Calculated properties

* Cs₂RuBr₆ [No. 225]: MACE-MPA-0 (machine-learned potential) volume of the unit cell 1333 Å³, number of formula units Z 4, volume per atom 37.04 Å³
* rock-salt PbSe [No. 225]: r2SCAN+D4 unit-cell volume 232.9 Å³, number of atoms in the cell 8
* Ca2AuAg [P4/mmm]: r2SCAN cell volume V (4 atoms) 96.35 Å³
* BaNiSi₂ [No. 11]: HSE06 unit cell volume 161.8 Å³, number of formula units Z 2, volume per atom 20.22 Å³
* Ce₄MgN₅ [No. 139]: r2SCAN volume of the unit cell (Z = 2) 306.0 Å³, volume per atom 15.30 Å³
* post-perovskite NaZnF3 [Cmcm]: r2SCAN unit cell volume (Z = 4) 225.4 Å³
* Sc₆CuP₂ [No. 189]: LDA (remark: doubtful) unit-cell volume (Z = 1) 160.6 Å³
* Ga₂SiS₅ [No. 1]: r2SCAN+rVV10 volume of the conventional unit cell 677.8 Å³, number of formula units Z 4
* ordered Zr₀.₂₅Ti₀.₂₅Hf₀.₅N [No. 119]: r2SCAN unit cell volume 180.5 Å³, number of atoms in the cell 16
* Na₃Cu₄S₄ [No. 55]: r2SCAN volume of the conventional unit cell 386.5 Å³, number of formula units Z 2
* Y₂PTe [No. 166]: PET-MAD-S 1.6 (machine-learned potential) volume of the unit cell (hexagonal axes) 315.9 Å³, number of formula units Z 3
* Ni₂SiO₄ [No. 227]: r2SCAN conventional cell volume (56 atoms) 520.2 Å³
* BaCrF₆ [No. 166]: r2SCAN unit cell volume (hexagonal axes, 24 atoms) 332.7 Å³, volume per atom 13.86 Å³
* cubic Laves phase LaRu₂: PBE0 unit cell volume (24 atoms) 447.6 Å³
* AmSb [No. 166]: PBEsol cell volume V (hexagonal axes, Z = 3) 180.5 Å³
* W [Im-3m]: PBEsol volume of the unit cell (2 atoms) 31.41 Å³
* Ti2MoAu [Fm-3m]: PET-OMAD-S (machine-learned potential) volume of the unit cell 249.8 Å³, number of atoms in the cell 16
* Ta4VPd [Amm2]: r2SCAN volume of the conventional unit cell 200.5 Å³, number of formula units Z 2, volume per atom 16.71 Å³
* Co₃PdFe [No. 63]: EAM (force field) cell volume V (Z = 4) 239.9 Å³
* ScCo₆Ge₄Si₂ [No. 191]: r2SCAN volume of the unit cell (Z = 1) 161.6 Å³
* Ho₃Pd₄Si₄ [No. 71]: PBE cell volume 392.3 Å³, number of formula units Z 2
* Pb₄SnS₃Se₂ [No. 139]: HSE06 unit cell volume (Z = 2) 546.2 Å³, volume per atom 27.31 Å³
* Co₈Sn [No. 139]: r2SCAN unit cell volume (18 atoms) 213.3 Å³
* CsZn₄P₃ [No. 123]: r2SCAN unit cell volume (8 atoms) 171.5 Å³, volume per atom 21.44 Å³